First-principles data

We ran r2SCAN+DMFT at 600 K, paramagnetic on Ir<sub>3</sub>V<sub>2</sub>O<sub>10</sub> [P4<sub>2</sub>/mnm] (double counting: following, bands: r2scan, kelvin: 600) and found that its paramagnet's gap by DMFT is 0.0 eV.
We ran r2SCAN on CrTi<sub>6</sub>S<sub>12</sub> [C2/m] and found that its mean Bader charge (Cr) is 1.33 e, its mean Bader charge (Ti) is 1.80 e and its mean Bader charge (S) is -1.01 e.